Mn2YGeN in Cmcm by r²SCAN → resistivity–mean free path product along the worst axis 383 ×10⁻¹⁶ Ω m²
Cr2MnGaN in Pmm2 by r²SCAN → resistivity–mean free path product along the worst axis 30.6 ×10⁻¹⁶ Ω m²
Zn4CuPt3 in I4/mmm by r²SCAN → resistivity–mean free path product along the worst axis 12.7 ×10⁻¹⁶ Ω m²
Pb2P3O10 in Cm by r²SCAN → resistivity–mean free path product along the worst axis 74.6 ×10⁻¹⁶ Ω m²
NiW2B2 in Immm by r²SCAN → resistivity–mean free path product along the worst axis 18.5 ×10⁻¹⁶ Ω m²
In3PdIr2Y3 in P-62m by r²SCAN → resistivity–mean free path product along the worst axis 25.6 ×10⁻¹⁶ Ω m²
Ni3Al in P63/mmc by r²SCAN → resistivity–mean free path product along the worst axis 26.6 ×10⁻¹⁶ Ω m²
Ni7MgAs2 in I4/mmm by r²SCAN → resistivity–mean free path product along the worst axis 17.1 ×10⁻¹⁶ Ω m²
Ag4SeF3 in I4/mmm by r²SCAN → resistivity–mean free path product along the worst axis 44.2 ×10⁻¹⁶ Ω m²
La2NiPd3Ga4 in P-4m2 by r²SCAN → resistivity–mean free path product along the worst axis 32.8 ×10⁻¹⁶ Ω m²
Sc3ZrB8 in P6/mmm by r²SCAN → resistivity–mean free path product along the worst axis 23.5 ×10⁻¹⁶ Ω m²
Sr2Ge2Si in C2/m by r²SCAN → resistivity–mean free path product along the worst axis 79.6 ×10⁻¹⁶ Ω m²
PaCeK2Se4 in P2/m by r²SCAN+rVV10 → resistivity–mean free path product along the worst axis 164 ×10⁻¹⁶ Ω m², transport spin polarization P_t 99 %
Pt2Mg2Y in Cmc21 by r²SCAN → resistivity–mean free path product along the worst axis 21.2 ×10⁻¹⁶ Ω m²
Y6Ge2Se3S in C2/m by r²SCAN → resistivity–mean free path product along the worst axis 26.6 ×10⁻¹⁶ Ω m²
GaIn2Au4Ba2 in I4/mmm by r²SCAN → resistivity–mean free path product along the worst axis 17.7 ×10⁻¹⁶ Ω m²
Zr3GeC2 in P63/mmc by r²SCAN → resistivity–mean free path product along the worst axis 19.2 ×10⁻¹⁶ Ω m²
Ta6RhIr5 in Immm by r²SCAN → resistivity–mean free path product along the worst axis 9.57 ×10⁻¹⁶ Ω m²
CoYSi2 in P21/m by r²SCAN → resistivity–mean free path product along the worst axis 30.8 ×10⁻¹⁶ Ω m², transport spin polarization P_t 23 %
RhLa2CaSr in P4/mmm by r²SCAN → resistivity–mean free path product along the worst axis 38.6 ×10⁻¹⁶ Ω m²
OsAgOCl4 in P-1 by r²SCAN+rVV10 → resistivity–mean free path product along the worst axis 558 ×10⁻¹⁶ Ω m², transport spin polarization P_t 22 %
SrSbS3 in Pnma by r²SCAN → resistivity–mean free path product along the worst axis 107 ×10⁻¹⁶ Ω m²
Cu4ScY5 in P4/mmm by r²SCAN → resistivity–mean free path product along the worst axis 124 ×10⁻¹⁶ Ω m²
PdRhMg6 in I4/mmm by r²SCAN → resistivity–mean free path product along the worst axis 15.9 ×10⁻¹⁶ Ω m²
SnPd5La12 in Immm by r²SCAN → resistivity–mean free path product along the worst axis 30.4 ×10⁻¹⁶ Ω m²
PdNiNb2 in P4/mmm by r²SCAN → resistivity–mean free path product along the worst axis 8.09 ×10⁻¹⁶ Ω m²
Zn5Cu in Cm by r²SCAN → resistivity–mean free path product along the worst axis 11.1 ×10⁻¹⁶ Ω m²
Y3ZrFe8 in R3m by r²SCAN → resistivity–mean free path product along the worst axis 23.4 ×10⁻¹⁶ Ω m², transport spin polarization P_t 62 %
Sc2Ta4C3P3 in C2/c by r²SCAN → resistivity–mean free path product along the worst axis 42.3 ×10⁻¹⁶ Ω m²
IrLa2CaBa in P4/mmm by r²SCAN → resistivity–mean free path product along the worst axis 30.6 ×10⁻¹⁶ Ω m²
Zn4AgPt3Sr2 in P-4m2 by r²SCAN → resistivity–mean free path product along the worst axis 29.8 ×10⁻¹⁶ Ω m²
InZrMgSc in Pmmm by r²SCAN → resistivity–mean free path product along the worst axis 54.8 ×10⁻¹⁶ Ω m²